Calculated properties

At the r2SCAN meta-GGA level, VCrGe2 (P21, monoclinic) shows a largest site-resolved magnetic moment of 2.75 μ_B, a volume magnetization μ0M of 0.00 T and an absolute spin polarisation at the Fermi level of 0.00 %.

At the r2SCAN+D4 level, PtGa2V2Te7 (R3m, rhombohedral) shows a largest site-resolved magnetic moment of 2.43 μ_B, a volume magnetization μ0M of 0.00 T and an energy gain of the FM state over the most stable alternative spin configuration of -101 meV per magnetic atom.

According to r2SCAN+rVV10, Sm4InS2 (Cmcm, orthorhombic) (remark: 4f moments left out; the magnetic order is undecided) has a largest site-resolved magnetic moment of 0.09 μ_B, a volume magnetization μ0M of 0.05 T and an absolute spin polarisation at the Fermi level of 19 %.

At the r2SCAN meta-GGA level, V2Mn3Fe4Si3 (P-3m1, trigonal) (remark: the magnetic order is undecided) shows a largest site-resolved magnetic moment of 2.82 μ_B, a volume magnetization μ0M of 0.27 T, an absolute spin polarisation at the Fermi level of 99 % and an energy gain of the FM state over the most stable alternative spin configuration of 1 meV per magnetic atom.

At the r2SCAN+U level, Sc11V4O25 (P1, triclinic) (remark: the magnetic order is undecided) shows a largest site-resolved magnetic moment of 0.78 μ_B, a volume magnetization μ0M of 0.08 T and an energy gain of the FM state over the most stable alternative spin configuration of 0.0 meV per magnetic atom.

According to r2SCAN+rVV10, NiSe4 (C2/m, monoclinic) (remark: the magnetic order is undecided) has a largest site-resolved magnetic moment of 0.33 μ_B, a volume magnetization μ0M of 0.02 T, an absolute spin polarisation at the Fermi level of 32 % and an energy gain of the FM state over the most stable alternative spin configuration of 1 meV per magnetic atom.

According to r2SCAN+D4, Pt2Rh3O6 (P-3m1, trigonal) (remark: the magnetic order is undecided) has a largest site-resolved magnetic moment of 0.20 μ_B, a volume magnetization μ0M of 0.00 T, an absolute spin polarisation at the Fermi level of 0.00 % and an energy gain of the FM state over the most stable alternative spin configuration of -3 meV per magnetic atom.

According to r2SCAN+rVV10, Cr2RuS5 (C2/c, monoclinic) has a largest site-resolved magnetic moment of 2.48 μ_B, a volume magnetization μ0M of 0.00 T and an energy gain of the FM state over the most stable alternative spin configuration of -62 meV per magnetic atom.

At the r2SCAN meta-GGA level, KOs2O6 (P-1, triclinic) shows a largest site-resolved magnetic moment of 0.40 μ_B, a volume magnetization μ0M of 0.00 T, an absolute spin polarisation at the Fermi level of 0.00 % and an energy gain of the FM state over the most stable alternative spin configuration of -7 meV per magnetic atom.

According to r2SCAN meta-GGA, BaNd2Mn2O7 (I4/mmm, tetragonal) (remark: 4f moments left out; the magnetic order is undecided) has a largest site-resolved magnetic moment of 3.37 μ_B, a volume magnetization μ0M of 0.60 T, an absolute spin polarisation at the Fermi level of 100 % and an energy gain of the FM state over the most stable alternative spin configuration of 0.0 meV per magnetic atom.

At the r2SCAN meta-GGA level, Th2Se3 (Pnma) (remark: the magnetic order is undecided) shows a largest site-resolved magnetic moment of 0.11 μ_B, a volume magnetization μ0M of 0.04 T and an absolute spin polarisation at the Fermi level of 42 %.

At the r2SCAN meta-GGA level, MnPdHg (I4mm, tetragonal) shows a largest site-resolved magnetic moment of 4.11 μ_B, a volume magnetization μ0M of 0.98 T, an absolute spin polarisation at the Fermi level of 2 % and an energy gain of the FM state over the most stable alternative spin configuration of 16 meV per magnetic atom.

At the r2SCAN meta-GGA level, ilmenite-type MnSnO3 (R-3) shows a largest site-resolved magnetic moment of 4.16 μ_B, a volume magnetization μ0M of 0.00 T and an energy gain of the FM state over the most stable alternative spin configuration of -20 meV per magnetic atom.

At the r2SCAN meta-GGA level, NaSr3Fe8As8 (C2/m, monoclinic) shows a largest site-resolved magnetic moment of 2.87 μ_B, a volume magnetization μ0M of 0.00 T, an absolute spin polarisation at the Fermi level of 0.00 % and an energy gain of the FM state over the most stable alternative spin configuration of -226 meV per magnetic atom.

According to HSE06 hybrid DFT, MnAl4P4Se (R3m, rhombohedral) has a largest site-resolved magnetic moment of 4.28 μ_B, a volume magnetization μ0M of 0.00 T and an energy gain of the FM state over the most stable alternative spin configuration of -74 meV per magnetic atom.

According to r2SCAN meta-GGA, Al2IrO6 (P42/mnm, tetragonal) has a largest site-resolved magnetic moment of 0.34 μ_B, a volume magnetization μ0M of 0.00 T, an absolute spin polarisation at the Fermi level of 0.00 % and an energy gain of the FM state over the most stable alternative spin configuration of -13 meV per magnetic atom.